Simulation summary

We ran DFT-r2SCAN on Y2PdZn2 in C2/m and found that its E above hull is 61 meV atom⁻¹, its cohesive energy (E_coh) is 3.64 eV atom⁻¹, its DOS at the Fermi level is 0.62 per eV per atom, its γ_bare is 7.35 mJ/(mol K²) and its ρ is 6.51 g cm⁻³. When MgPdIn in I4mm is calculated with DFT-r2SCAN, the E above hull is 16 meV atom⁻¹, the cohesive energy (E_coh) is 3.27 eV atom⁻¹, the DOS at the Fermi level is 0.27 per eV per atom, the γ_bare is 1.92 mJ/(mol K²) and the ρ is 7.54 g cm⁻³. We ran DFT-r2SCAN on LiRuIn2 in Fm-3m and found that its E above hull is 54 meV atom⁻¹, its cohesive energy (E_coh) is 3.38 eV atom⁻¹, its DOS at the Fermi level is 0.49 per eV per atom, its γ_bare is 4.60 mJ/(mol K²) and its ρ is 8.30 g cm⁻³. When Sc4Rh in I4/m is calculated with DFT-r2SCAN, the E above hull is 46 meV atom⁻¹, the cohesive energy (E_coh) is 4.72 eV atom⁻¹, the DOS at the Fermi level is 0.79 per eV per atom, the γ_bare is 9.35 mJ/(mol K²) and the ρ is 4.35 g cm⁻³. When Ca3NiGa2 in Pnma is calculated with DFT-r2SCAN, the E above hull is 49 meV atom⁻¹, the cohesive energy (E_coh) is 3.16 eV atom⁻¹, the DOS at the Fermi level is 0.73 per eV per atom, the γ_bare is 10.38 mJ/(mol K²) and the ρ is 3.50 g cm⁻³. When Sr6PdCu in R-3 is calculated with DFT-r2SCAN, the E above hull is 38 meV atom⁻¹, the cohesive energy (E_coh) is 2.51 eV atom⁻¹, the DOS at the Fermi level is 0.64 per eV per atom, the γ_bare is 12.08 mJ/(mol K²) and the ρ is 3.27 g cm⁻³. When Ba2AgAu3Sb4 in P-4m2 is calculated with r2SCAN+rVV10, the E above hull is 4 meV atom⁻¹, the cohesive energy (E_coh) is 3.68 eV atom⁻¹, the DOS at the Fermi level is 0.38 per eV per atom, the γ_bare is 8.9 mJ/(mol K²), the ρ is 9.17 g cm⁻³ and the formation enthalpy with spin-orbit coupling is -0.655 eV atom⁻¹. When NaPu2Te3 in Immm is calculated with r2SCAN+rVV10, the E above hull is 0.0 meV atom⁻¹, the cohesive energy (E_coh) is 4.08 eV atom⁻¹, the DOS at the Fermi level is 0.95 per eV per atom, the γ_bare is 13.50 mJ/(mol K²), the ρ is 7.62 g cm⁻³ and the formation enthalpy with spin-orbit coupling is -1.345 eV atom⁻¹. When LaSe2 in P4/nmm is calculated with r2SCAN+rVV10, the E above hull is 35 meV atom⁻¹, the cohesive energy (E_coh) is 5.22 eV atom⁻¹, the DOS at the Fermi level is 0.15 per eV per atom, the γ_bare is 1.08 mJ/(mol K²) and the ρ is 6.43 g cm⁻³. When Sc2FeAl3 in P63/mmc is calculated with DFT-r2SCAN, the E above hull is 0.0 meV atom⁻¹, the cohesive energy (E_coh) is 4.38 eV atom⁻¹, the DOS at the Fermi level is 0.69 per eV per atom, the γ_bare is 9.84 mJ/(mol K²) and the ρ is 3.67 g cm⁻³. When Sc6Cu5Ge in Immm is calculated with DFT-r2SCAN, the E above hull is 37 meV atom⁻¹, the cohesive energy (E_coh) is 4.33 eV atom⁻¹, the DOS at the Fermi level is 0.62 per eV per atom, the γ_bare is 17.4 mJ/(mol K²) and the ρ is 5.30 g cm⁻³. We ran r2SCAN+U on Sr16Ti12O39 in P1 and found that its E above hull is 5 meV atom⁻¹, its DOS at the Fermi level is 0.06 per eV per atom, its γ_bare is 9.4 mJ/(mol K²) and its ρ is 4.99 g cm⁻³. When Cu2HgF4 in C2/c is calculated with DFT-r2SCAN, the E above hull is 76 meV atom⁻¹, the cohesive energy (E_coh) is 3.18 eV atom⁻¹, the DOS at the Fermi level is 0.27 per eV per atom, the γ_bare is 4.48 mJ/(mol K²), the ρ is 6.30 g cm⁻³ and the formation enthalpy with spin-orbit coupling is -1.489 eV atom⁻¹. When Ca2Rh2In in C2/c is calculated with DFT-r2SCAN, the E above hull is 14 meV atom⁻¹, the cohesive energy (E_coh) is 4.05 eV atom⁻¹, the DOS at the Fermi level is 0.43 per eV per atom, the γ_bare is 5.05 mJ/(mol K²) and the ρ is 5.99 g cm⁻³. When Te3Se in P4/mmm is calculated with r2SCAN+rVV10, the E above hull is 128 meV atom⁻¹, the cohesive energy (E_coh) is 2.44 eV atom⁻¹, the DOS at the Fermi level is 0.52 per eV per atom, the γ_bare is 4.92 mJ/(mol K²), the ρ is 6.52 g cm⁻³ and the formation enthalpy with spin-orbit coupling is 0.106 eV atom⁻¹. We ran DFT-r2SCAN on V12Fe3Ni in Pmmm and found that its E above hull is 5 meV atom⁻¹, its cohesive energy (E_coh) is 4.77 eV atom⁻¹, its DOS at the Fermi level is 0.67 per eV per atom, its γ_bare is 25.3 mJ/(mol K²) and its ρ is 6.96 g cm⁻³.